Q: What does PBEsol give for NaSr3PbB3N6 (space group R-3m)?
A: The volume of the unit cell (hexagonal axes) is 631.7 Å³, the number of formula units Z is 3 and the volume per atom is 15.04 Å³.

Q: What does SevenNet-l3i5 (machine-learned potential) give for BiAlO3 (space group R3)?
A: The volume of the unit cell (hexagonal axes, Z = 6) is 376.4 Å³ and the volume per atom is 12.55 Å³.

Task: estimate the r2SCAN+D3(BJ) result for orthorhombic ZrIBr2 (space group Cmcm).
Answer: volume of the unit cell (Z = 4) 540.0 Å³

Q: What does r2SCAN+rVV10 give for rhombohedral MgZrN2 (space group R-3m)?
A: The volume of the unit cell (hexagonal axes) is 136.8 Å³ and the number of formula units Z is 3.

Q: What does r2SCAN+rVV10 give for Sr2Cu3O5 (space group Cmmm)?
A: The volume of the unit cell is 259.2 Å³ and the number of formula units Z is 2.

Task: estimate the PET-MAD-S 1.6 (machine-learned potential) result for orthorhombic Al5As3Sb2 (space group Imm2).
Answer: volume of the unit cell 508.3 Å³ and number of formula units Z 2

Task: estimate the PBEsol result for L21 Ni2CuSn.
Answer: volume of the unit cell (16 atoms) 205.2 Å³

Q: What does r²SCAN give for PbMgCd2TeSSe2 (space group P1)?
A: The volume of the unit cell (8 atoms) is 240.7 Å³.

Q: What does r²SCAN give for Sr7MnAl16Si16O64 (space group P-3)?
A: The volume of the unit cell (Z = 1) is 1401 Å³ and the volume per atom is 13.47 Å³.

Task: estimate the MS2 result for rhombohedral Li2GeMoO6 (space group R-3).
Answer: volume of the unit cell (hexagonal axes, Z = 3) 285.7 Å³

Task: estimate the r²SCAN result for rhombohedral NaIrF6 (space group R-3).
Answer: volume of the unit cell (hexagonal axes, 24 atoms) 348.0 Å³

Q: What does r2SCAN+D3(BJ) give for tetragonal ZrGeO4 (space group P4/nbm)?
A: The volume of the unit cell (Z = 2) is 123.1 Å³.

Q: What does LDA give for VMoN2 (space group P-3m1)?
A: The volume of the unit cell is 36.05 Å³ and the number of formula units Z is 1.

Task: estimate the r2SCAN+rVV10 result for monoclinic RbPd2Sb2 (space group C2/m).
Answer: volume of the unit cell 277.1 Å³, number of atoms in the cell 10 and volume per atom 27.71 Å³

Q: What does PBEsol give for CrSn12 (space group Im-3)?
A: The volume of the unit cell is 661.0 Å³ and the number of atoms in the cell is 26.

Q: What does r2SCAN+rVV10 give for monoclinic Ra2AgBr6 (space group P21/c)?
A: The volume of the unit cell (Z = 2) is 611.8 Å³.

Task: estimate the r2SCAN+SOC result for tetragonal CaAg2Ga4 (space group I4/mmm).
Answer: volume of the unit cell (Z = 2) 266.7 Å³

Q: What does r2SCAN+rVV10 give for tetragonal OsGaIn (space group I4mm)?
A: The volume of the unit cell is 97.43 Å³, the number of atoms in the cell is 6 and the volume per atom is 16.24 Å³.

Task: estimate the PBEsol result for Ca2SnGe (space group Amm2).
Answer: volume of the unit cell 214.4 Å³ and number of atoms in the cell 8

Task: estimate the r2SCAN+rVV10 result for tetragonal Cs2PbCrCl6 (space group I4/m).
Answer: volume of the unit cell (Z = 2) 599.6 Å³

Task: estimate the r²SCAN result for tetragonal In3Ga2Sb5 (space group I-4m2).
Answer: volume of the unit cell (20 atoms) 652.3 Å³ and volume per atom 32.61 Å³

Q: What does PBEsol give for SnSiO4 (space group Cmmm)?
A: The volume of the unit cell (12 atoms) is 119.4 Å³.

Q: What does mBEEF give for rhombohedral AuAgO2 (space group R-3m)?
A: The volume of the unit cell (hexagonal axes, 12 atoms) is 183.6 Å³.

Task: estimate the r2SCAN+U result for triclinic GeMo31O47N (space group P1).
Answer: volume of the unit cell 956.0 Å³ and number of formula units Z 1